Simulation summary

formula  symmetry  system  theory  O adsorption energy at a metal or metalloid cation site [eV]
rhombohedral CaVO2  #166  (10-14) facet, on: cation  r²SCAN+U  -0.69